With N12, we obtain for RuMn₂C₆N₆ (space group P3̄1m, No. 162) (remark: not the ground state) a total magnetic moment of 10.00 μB/formula unit.

With DFT-r2SCAN, we obtain for W₆O₁₅N (space group Cm, No. 8) a magnetic moment of 0.00 μB/formula unit.

With DFT-r2SCAN, we obtain for FeCo7 (space group Fm-3m) a magnetic moment per formula unit of 15.50 μB.

With DFT-r2SCAN, we obtain for ScAsO₄ (space group P4/nbm, No. 125) a magnetic moment per formula unit of 0.00 μB.

Calculations on CoFe₅Mn₂Hf₄ (space group C2/m, No. 12) with DFT-HSE06 (remark: another spin order may be lower) yield a net magnetic moment of 15.19 μB per formula unit.

Calculations on HgNi₃RbS₂ (space group R3̄m, No. 166) with DFT-r2SCAN (remark: the magnetic order is undecided) yield a net moment of 0.00 μB/formula unit.

Calculations on ZrMgEr₂ (space group Fm3̄m, No. 225) with DFT-r2SCAN (remark: 4f moments left out) yield a magnetic moment of 0.00 μB per formula unit.

Calculations on NaInTe2 (space group I4/mcm) with DFT-r2SCAN yield a magnetic moment per formula unit of 0.00 μB.

With DFT-r2SCAN, we obtain for Nb₄C₃N (space group I4/mmm, No. 139) a net moment per formula unit of 0.00 μB.

Calculations on CdMg₃S₄ (space group Pmn2₁, No. 31) with DFT-HSE06 yield a net magnetic moment per formula unit of 0.00 μB.

With DFT-r2SCAN, we obtain for Rb10Cu7Hg5Te20 (space group P-4m2) a total spin moment per formula unit of 0.00 μB.

Calculations on AgK₃O (space group Pm3̄m, No. 221) with DFT-r2SCAN yield a net moment of 0.00 μB per formula unit.

Calculations on KCrOsO6 (space group P312) with DFT (LDA) (remark: other calculations of this phase find no net moment) yield a net moment of 2.23 μB/formula unit.

Calculations on Ni₁₄O₁₃F₂ (space group Immm, No. 71) with r²SCAN+U+rVV10 yield a total magnetic moment of 0.00 μB per formula unit.

With DFT-PBEsol, we obtain for FeBiO₃ (space group R3m, No. 160) (remark: other calculations of this phase find no net moment) a total spin moment of 3.08 μB per formula unit.

With r²SCAN+rVV10, we obtain for Zn₁₂Cr (space group Im3̄, No. 204) (remark: not the ground state) a total magnetic moment of 3.40 μB per formula unit.

Calculations on Mo₂ScN₃ (space group R32, No. 155) with DFT-r2SCAN yield a total magnetic moment of 0.00 μB/formula unit.

Calculations on Ga₁₂Rb₅Ge₁₄As₈ (space group F4̄3m, No. 216) with r²SCAN+rVV10 yield a net magnetic moment per formula unit of 0.00 μB.

Calculations on GaFeF₅ (space group C2/m, No. 12) with r²SCAN+U yield a magnetic moment of 0.00 μB per formula unit.

With DFT-r2SCAN, we obtain for CuNdGe (space group I4₁md, No. 109) (remark: 4f moments left out; the magnetic order is undecided) a total spin moment of 0.20 μB per formula unit.

With DFT-HSE06, we obtain for K2Cu2ThS4 (space group C2/m) a total magnetic moment of 0.00 μB per formula unit.

Calculations on Co₂Mn₃As₅ (space group P6₃/mmc, No. 194) with DFT-r2SCAN yield a total spin moment per formula unit of 12.47 μB.

With PBEsol+SOC, we obtain for AgNi₃Mn₂ (space group P4/mmm, No. 123) (remark: another spin order may be lower) a total magnetic moment per formula unit of 8.58 μB.

With DFT-PBE, we obtain for CrCdF₆ (space group R3̄, No. 148) a total spin moment of 2.0 μB/formula unit.